Simulation summary

Within DFT-r2SCAN, ZnCr2O7 (P21, #4) is found to have a modulus of rigidity (G) of 10.3 GPa, a modulus of elasticity of 25.1 GPa, a Poisson ratio (ν) of 0.22, a density of 2.92 g/cm3, a bulk modulus of 11.0 GPa and an elastic anisotropy (universal index) of 2.6.

Within DFT-r2SCAN, Sc4PtCu2Ga (R-3m, #166) is found to have a modulus of rigidity (G) of 46.9 GPa, a modulus of elasticity of 123 GPa, a Poisson ratio (ν) of 0.31, a density of 6.75 g/cm3, a bulk modulus of 106 GPa and an elastic anisotropy (universal index) of 0.70.

Within DFT-r2SCAN, SbO2 (P-1, #2) is found to have a modulus of rigidity (G) of 37 GPa and a modulus of elasticity of 93 GPa.

Within DFT-r2SCAN, CaYPd4Ge2 (P-6m2) is found to have a modulus of rigidity (G) of 39.6 GPa, a modulus of elasticity of 104 GPa, a Poisson ratio (ν) of 0.31, a density of 7.72 g/cm3, a bulk modulus of 87.5 GPa and an elastic anisotropy (universal index) of 0.25.

Within DFT-r2SCAN, Ca2Ir2Si (C2/c, #15) is found to have a modulus of rigidity (G) of 43.6 GPa, a modulus of elasticity of 115 GPa, a Poisson ratio (ν) of 0.32, a density of 8.11 g/cm3, a bulk modulus of 101 GPa and an elastic anisotropy (universal index) of 0.51.

Within DFT-r2SCAN, Hf2AlSi3 (Amm2) is found to have a modulus of rigidity (G) of 98.5 GPa, a modulus of elasticity of 237 GPa, a Poisson ratio (ν) of 0.20, a density of 7.86 g/cm3, a bulk modulus of 130 GPa and an elastic anisotropy (universal index) of 0.41.

Within r2SCAN+rVV10, Ti5ZnSb2 (I4/mcm, #140) is found to have a modulus of rigidity (G) of 74 GPa and a modulus of elasticity of 186 GPa.

Within r2SCAN+rVV10, Ba3Cd2As4 (C2/m, #12) is found to have a modulus of rigidity (G) of 27.6 GPa, a modulus of elasticity of 68.9 GPa, a Poisson ratio (ν) of 0.25, a density of 5.87 g/cm3, a bulk modulus of 45.9 GPa and an elastic anisotropy (universal index) of 0.31.

Within DFT-r2SCAN, Sc3InO (Pm-3m) is found to have a modulus of rigidity (G) of 68 GPa and a modulus of elasticity of 168 GPa.

Mg2GaPN4 (Pmn21, #31) was studied in DFT-r2SCAN, where its modulus of rigidity (G) equals 90.4 GPa, its modulus of elasticity equals 231 GPa, its Poisson ratio (ν) equals 0.27, its density equals 3.88 g/cm3, its bulk modulus equals 171 GPa and its elastic anisotropy (universal index) equals 0.42.

Within r2SCAN+rVV10, BeSiSb2 (I-42d, #122) is found to have a modulus of rigidity (G) of 45.0 GPa, a modulus of elasticity of 109 GPa, a Poisson ratio (ν) of 0.22, a density of 4.79 g/cm3, a bulk modulus of 64.2 GPa and an elastic anisotropy (universal index) of 0.30.

Within DFT-r2SCAN, Ag2Au2Bi (C2/m, #12) is found to have a modulus of rigidity (G) of 13.6 GPa, a modulus of elasticity of 38.9 GPa, a Poisson ratio (ν) of 0.43, a density of 13.7 g/cm3, a bulk modulus of 95.5 GPa and an elastic anisotropy (universal index) of 1.1.

Within DFT-r2SCAN, Mg6AgZn2 (P-3m1, #164) is found to have a modulus of rigidity (G) of 17.8 GPa, a modulus of elasticity of 48.0 GPa, a Poisson ratio (ν) of 0.34, a density of 3.72 g/cm3, a bulk modulus of 51.5 GPa and an elastic anisotropy (universal index) of 8.3.

Within DFT-r2SCAN, Ti4Nb4Mo3 (C2/m, #12) is found to have a modulus of rigidity (G) of 39.9 GPa, a modulus of elasticity of 111 GPa, a Poisson ratio (ν) of 0.39, a density of 7.61 g/cm3, a bulk modulus of 166 GPa and an elastic anisotropy (universal index) of 0.67.

KSb2Se4 (P-1, #2) was studied in r2SCAN+rVV10, where its modulus of rigidity (G) equals 9 GPa and its modulus of elasticity equals 25 GPa.

Within DFT-r2SCAN, CsRbCdPb (P21/m) is found to have a modulus of rigidity (G) of 5.6 GPa, a modulus of elasticity of 14.4 GPa, a Poisson ratio (ν) of 0.30, a density of 4.91 g/cm3, a bulk modulus of 11.7 GPa and an elastic anisotropy (universal index) of 1.8.